DFT results

## Sr$_2$Ba$_2$P$_2$O (I4/mmm, tetragonal)
r²SCAN+rVV10 and r²SCAN results
strongest infrared line: 129 cm-1
strongest infrared line's intensity: 1963 km/mol
total infrared intensity: 4658 km/mol
highest polar longitudinal frequency: 387 cm-1

## Zn2PN3 (Cmc21)
r²SCAN results
strongest infrared line: 974 cm-1
strongest infrared line's intensity: 1355 km/mol
total infrared intensity: 6197 km/mol
highest polar longitudinal frequency: 1095 cm-1

## o-silicon diphosphide (Pnma, orthorhombic)
r²SCAN+rVV10 and r²SCAN results
strongest infrared line: 492 cm-1
strongest infrared line's intensity: 182 km/mol
total infrared intensity: 508 km/mol
highest polar longitudinal frequency: 544 cm-1

## Mn$_2$Ba$_4$O$_7$ (Cmce, orthorhombic)
r²SCAN+U and HSE06 results
strongest infrared line: 433 cm-1
strongest infrared line's intensity: 2085 km/mol
total infrared intensity: 9919 km/mol
highest polar longitudinal frequency: 631 cm-1

## CrOF (Cmcm, orthorhombic)
r²SCAN+U+rVV10 and HSE06 results
strongest infrared line: 526 cm-1
strongest infrared line's intensity: 823 km/mol
total infrared intensity: 1640 km/mol
highest polar longitudinal frequency: 753 cm-1

## MnNa$_2$F$_5$ (P2$_1$/c, monoclinic)
r²SCAN+U and HSE06 results
strongest infrared line: 564 cm-1
strongest infrared line's intensity: 216 km/mol
total infrared intensity: 1671 km/mol
highest polar longitudinal frequency: 669 cm-1

## GaZn$_2$CuTe$_4$ (I$\bar{4}$2m, tetragonal)
r²SCAN+rVV10 and r²SCAN results
strongest infrared line: 203 cm-1
strongest infrared line's intensity: 332 km/mol
total infrared intensity: 959 km/mol
highest polar longitudinal frequency: 216 cm-1

## AuLaBaTe$_2$Se (Cmcm, orthorhombic)
r²SCAN+rVV10 and r²SCAN results
strongest infrared line: 123 cm-1
strongest infrared line's intensity: 260 km/mol
total infrared intensity: 1095 km/mol
highest polar longitudinal frequency: 179 cm-1

## Cu$_2$La$_2$O$_2$SeS (P4mm, tetragonal)
r²SCAN results
strongest infrared line: 308 cm-1
strongest infrared line's intensity: 2633 km/mol
total infrared intensity: 5438 km/mol
highest polar longitudinal frequency: 551 cm-1

## Bi$_6$O$_8$S (R$\bar{3}$, rhombohedral)
r²SCAN results
strongest infrared line: 331 cm-1
strongest infrared line's intensity: 3573 km/mol
total infrared intensity: 15177 km/mol
highest polar longitudinal frequency: 607 cm-1

## NaCs$_2$C$_6$N$_9$ (P6$_3$/m, hexagonal)
r²SCAN results
strongest infrared line: 2246 cm-1
strongest infrared line's intensity: 6125 km/mol
total infrared intensity: 8029 km/mol
highest polar longitudinal frequency: 2314 cm-1

## InP3O9 (Cc)
r²SCAN results
strongest infrared line: 1087 cm-1
strongest infrared line's intensity: 1594 km/mol
total infrared intensity: 10287 km/mol
highest polar longitudinal frequency: 1330 cm-1

## SrSb$_2$F$_{12}$ (P$\bar{1}$, triclinic)
r²SCAN+rVV10 and r²SCAN results
strongest infrared line: 619 cm-1
strongest infrared line's intensity: 500 km/mol
total infrared intensity: 2735 km/mol
highest polar longitudinal frequency: 725 cm-1

## Bi2Cu(SeO3)4 (P21/c)
r²SCAN and HSE06 results
strongest infrared line: 627 cm-1
strongest infrared line's intensity: 2456 km/mol
total infrared intensity: 13514 km/mol
highest polar longitudinal frequency: 833 cm-1

## CaMgO$_2$ (calcium magnesium oxide) (Pmmn, orthorhombic)
r²SCAN results
strongest infrared line: 327 cm-1
strongest infrared line's intensity: 818 km/mol
total infrared intensity: 2675 km/mol
highest polar longitudinal frequency: 656 cm-1

## holmium aluminate perovskite
r²SCAN results
strongest infrared line: 448 cm-1
strongest infrared line's intensity: 701 km/mol
total infrared intensity: 4079 km/mol
highest polar longitudinal frequency: 763 cm-1

## Cu2O(SO4) (C2/m)
r²SCAN and HSE06 results
strongest infrared line: 984 cm-1
strongest infrared line's intensity: 1217 km/mol
total infrared intensity: 5421 km/mol
highest polar longitudinal frequency: 1279 cm-1

## orthorhombic yttrium tungstate
r²SCAN results
strongest infrared line: 836 cm-1
strongest infrared line's intensity: 3643 km/mol
total infrared intensity: 14313 km/mol
highest polar longitudinal frequency: 1008 cm-1

## Fe$_2$Ba$_4$S$_4$I$_5$ (I4/m, tetragonal)
r²SCAN+rVV10 and HSE06 results
strongest infrared line: 379 cm-1
strongest infrared line's intensity: 487 km/mol
total infrared intensity: 2022 km/mol
highest polar longitudinal frequency: 387 cm-1

## Na$_4$PuO$_4$(OH)$_3$·2H$_2$O (P$\bar{1}$, triclinic)
r²SCAN and HSE06 results
strongest infrared line: 2656 cm-1
strongest infrared line's intensity: 2262 km/mol
total infrared intensity: 14312 km/mol
highest polar longitudinal frequency: 3748 cm-1

## Cu$_2$Lu$_2$O$_5$ (Pna2$_1$, orthorhombic)
r²SCAN and HSE06 results
strongest infrared line: 422 cm-1
strongest infrared line's intensity: 1358 km/mol
total infrared intensity: 5482 km/mol
highest polar longitudinal frequency: 648 cm-1

## AlN (aluminum nitride) (R3m, rhombohedral)
r²SCAN results
strongest infrared line: 669 cm-1
strongest infrared line's intensity: 1275 km/mol
total infrared intensity: 2075 km/mol
highest polar longitudinal frequency: 915 cm-1
experiment: AlN (hexagonal, P63mc): zone-centre LO phonon 912 cm⁻¹ (single crystal, E1, infrared spectroscopy)

## InNb$_3$P$_6$O$_{24}$ (R3, rhombohedral)
r²SCAN results
strongest infrared line: 902 cm-1
strongest infrared line's intensity: 9549 km/mol
total infrared intensity: 51953 km/mol
highest polar longitudinal frequency: 1288 cm-1

## PdAg$_3$F$_6$ (P2$_1$/c, monoclinic)
r²SCAN and HSE06 results
strongest infrared line: 484 cm-1
strongest infrared line's intensity: 435 km/mol
total infrared intensity: 1885 km/mol
highest polar longitudinal frequency: 533 cm-1